First-principles data

crystal, space group, theory, result
Y2CClF, P3m1, r²SCAN+rVV10, Vzz at the C nucleus 0.16 ×10²¹ V/m²; ηQ(C) 0.00; Vzz at the Cl nucleus 3.18 ×10²¹ V/m²; ηQ(Cl) 0.00; abs(CQ) for Cl 6.29 MHz; highest-frequency Cl NQR line 3.14 MHz
KLiCeBr6, P-31c, r²SCAN+rVV10, Vzz at the K nucleus -0.20 ×10²¹ V/m²; ηQ(K) 0.00; abs(CQ) for K 0.292 MHz; highest-frequency K NQR line 0.146 MHz; Vzz at the Li nucleus -0.009 ×10²¹ V/m²; ηQ(Li) 0.00
MgTeO4, Cmmm, r²SCAN, Vzz at the Mg nucleus 1.70 ×10²¹ V/m²; ηQ(Mg) 0.15; abs(CQ) for Mg 8.17 MHz; highest-frequency Mg NQR line 2.44 MHz; Vzz at the Te nucleus -25.0 ×10²¹ V/m²; ηQ(Te) 0.36
Sc2ZrZn2, Cmcm, r²SCAN, Vzz at the Zr nucleus 3.45 ×10²¹ V/m²; ηQ(Zr) 0.44; abs(CQ) for Zr 14.7 MHz; highest-frequency Zr NQR line 4.25 MHz
YSc2In, Immm, r²SCAN, Vzz at the In nucleus -2.82 ×10²¹ V/m²; ηQ(In) 0.60; abs(CQ) for In 52.6 MHz; highest-frequency In NQR line 8.50 MHz
Sr4BiTe3, Pm-3m, r²SCAN+rVV10, Vzz at the Bi nucleus 0.00 ×10²¹ V/m²; Vzz at the Te nucleus -2.45 ×10²¹ V/m²; ηQ(Te) 0.00
FrNa2SbS4, I-42m, r²SCAN+rVV10, Vzz at the Fr nucleus -5.54 ×10²¹ V/m²; ηQ(Fr) 0.00; Vzz at the Na nucleus 1.23 ×10²¹ V/m²; ηQ(Na) 0.00; abs(CQ) for Na 3.09 MHz; highest-frequency Na NQR line 1.54 MHz
ZrSn(PO4)2, C2/m, r²SCAN, Vzz at the P nucleus -3.06 ×10²¹ V/m²; ηQ(P) 0.01